Calculations on the Cd_Ga–Be_Ga complex in gallium(III) nitride with HSE06 yield a metastable trap level E_t − E_v (0/−1) of 0.45 eV and a metastable trap depth E_c − E_t (0/−1) of 2.75 eV. With r²SCAN, we obtain for FeSi-type osmium monosilicide an aa component of the lattice thermal conductivity tensor at room temperature (BTE with r2SCAN force constants) of 18.04 W/(m K), a phonon thermal conductivity along b at room temperature from r²SCAN Boltzmann transport calculations of 18.04 W/(m K), a lattice contribution to the c-axis thermal conductivity at room temperature from Boltzmann transport theory at the r2SCAN level of 18.04 W/(m K), a thermal-conductivity-weighted median phonon mean free path at room temperature from r2SCAN BTE calculations of 54.4 nm, a direction-averaged phonon thermal conductivity of the isotopically pure crystal at room temperature from the Boltzmann transport equation with r2SCAN of 18.35 W/(m K) and a Γ_4ph/Γ_total of heat-carrying phonons at room temperature (r2SCAN, BTE) of 5.0 %. Calculations on Cr1 O6 W1 Zn2 (P21/c) with r2SCAN+U yield a zinc 3d occupation number per atom of 9.9, a centroid of the occupied Zn 3d PDOS (E_VBM = 0) of -6.18 eV, a chromium 3d occupation number per atom of 4.1, a centroid of the occupied Cr 3d PDOS (E_VBM = 0) of -3.14 eV, a tungsten 5d occupation number per atom of 3.3 and a centroid of the occupied W 5d PDOS (E_VBM = 0) of -5.21 eV. Calculations on K3ReO4 (I-42m) with r²SCAN yield a V_zz at the Re nucleus of 70.5 ×10²¹ V/m², a quadrupole asymmetry parameter for rhenium of 0.00, a Re quadrupolar coupling magnitude of 3307 MHz, a max. NQR freq. (Re) of 992 MHz, a V_zz at the O nucleus of 6.90 ×10²¹ V/m² and a quadrupole asymmetry parameter for oxygen of 0.02. Calculations on Cs1 K1 Se2 Sn1 Te1 (P-1) with r2SCAN+rVV10 yield a cesium 5p occupation number per atom of 6.0, a centroid of the occupied Cs 5p PDOS (E_VBM = 0) of -7.83 eV, a potassium 3p occupation number per atom of 6.0, a centroid of the occupied K 3p PDOS (E_VBM = 0) of -13.26 eV, a tin 5s occupation number per atom of 1.3 and a centroid of the occupied Sn 5s PDOS (E_VBM = 0) of -7.58 eV. Calculations on Cs2AmBr6 (P-3m1) with r2SCAN+rVV10 yield an unsigned on-site spin magnetic moment (Am, w/ SOC) of 5.11 Bohr magnetons and a net spin moment with SOC of 4.89 μB per formula unit. With r2SCAN + SOC, we obtain for ordered MgI0.5Cl1.5 (P-3m1) a spin splitting of the valence band of 0.00 meV, a VB spin-splitting coefficient α of 0.00 eV Å, a conduction-band spin splitting Δ_c of 0.00 meV and a conduction-band spin-splitting constant α of 0.00 eV Å. With r2SCAN+U, we obtain for Rb2KNpF8 (I-4m2) an average Bader volume per Rb atom of 24.9 Å^3, an average Bader volume per K atom of 19.8 Å^3, an average Bader volume per Np atom of 14.2 Å^3 and an average Bader volume per F atom of 15.6 Å^3. With r2SCAN+rVV10, we obtain for hexagonal InN(11-20)/orthorhombic AlInN2(010) [wurtzite (10-10)], fit 2 a work of separation (WoS) of 1.60 J/m², a shortest film–substrate distance of 1.55 angstrom and an interfacial dipole of 0.489 eV. With r²SCAN, we obtain for La2 N5 P1 Th1 (I4/mcm) a lanthanum 5d occupation number per atom of 1.4, a centroid of the occupied La 5d PDOS (E_VBM = 0) of -3.06 eV, a lanthanum 4f occupation number per atom of 0.3, a centroid of the occupied La 4f PDOS (E_VBM = 0) of -1.89 eV, a thorium 6d occupation number per atom of 1.6 and a centroid of the occupied Th 6d PDOS (E_VBM = 0) of -3.05 eV. With r2SCAN with HSE06's shift, we obtain for amorphous In74Si15Sn11 oxide (remark: a learned potential made the glass) a n at 633 nm of 2.022. With r2SCAN+U+rVV10, we obtain for ordered Cs0.5K0.5CoBr4 (P-1) a m*_DOS (electrons) of 9.6 m₀, an effective density of states at the conduction band edge at room temperature of 7.5e+20 cm^-3, a CB1–CB2 separation within the CBM spin channel of 0.00 eV, an effective mass (holes) of 5.0 m₀, a valence-band density-of-states effective mass of 5.5 m₀ and an effective density of states for holes at room temperature of 3.3e+20 cm^-3. With r2SCAN with HSE06's shift, we obtain for a-Ge9Sb16Te75 (remark: a learned potential made the glass) a n at 1550 nm of 4.822. With HSE06, we obtain for ordered Cd0.5Zn0.5Te0.25S0.75 (Cm) a calculated electronic band gap of 1.8 eV. Calculations on Hf1 Ir1 Mg1 Zn1 (F-43m) (lattice fixed to that of MgTiIrZn) with r²SCAN yield a bulk resistivity at room temperature of 25 μΩ cm. With r²SCAN, we obtain for B1 La2 Pd6 Si1 (R-3m) a B quadrupolar coupling magnitude of 0.041 MHz and a max. NQR freq. (B) of 0.020 MHz.